Calculated properties

Compound & Space group & Functional & Result \\
\hline
Ag$_{2}$RaS$_{4}$Si & I222 & r²SCAN & cell volume 385.5 Å³; number of formula units Z 2; volume per atom 24.10 Å³ \\
GeMnNi & F$\bar{4}$3m & r²SCAN & unit cell volume 173.8 Å³; number of formula units Z 4 \\